Computed values

evGW0@r2SCAN predicts that GaIn₃YN₅ in R3m, rhombohedral (in the unit cell of ScIn₃GaN₅) has a theoretical band gap of 1.03 eV.

HSE06+D3(BJ) gives Sn₃S₂Se₄ in P3m1, trigonal (+1% axial strain in the [0001] direction) a theoretical band gap of 1.34 eV.

RS-DDH gives Ca2AuAs in Fm-3m a theoretical band gap of 0.29 eV.

HSE06 hybrid DFT gives a (0 1 0) slab of AlPt₄Sc₂Ge in Amm2, orthorhombic (5.3 Å slab) a theoretical band gap of 0.00 eV.

HSE06 hybrid DFT gives Ag2InAlTe2Se2 in P1 a theoretical band gap of 1.49 eV.

MS2 gives AuGeAs in R3m, rhombohedral a theoretical band gap of 0.51 eV.

HSE06 hybrid DFT predicts that AlCuI₄ in I222, orthorhombic has a theoretical band gap of 4.12 eV.

HSE06 hybrid DFT predicts that TiInAu₃Te₄ in P4̄3m, cubic has a theoretical band gap of 1.62 eV.

WC predicts that Al₆PdCa in P4/mmm, tetragonal has a theoretical band gap of 0.00 eV.

r2SCAN+U predicts that NiSrF₄ in Cmc2₁, orthorhombic has a theoretical band gap of 5.24 eV.

r2SCAN meta-GGA predicts that Al₄Au₃Y₂Ge in P4̄m2, tetragonal has a theoretical band gap of 0.00 eV.

HSE06@PBE gives MgPbSSe in R3m (+1.2% uniaxial strain along [0001]) a theoretical band gap of 1.17 eV.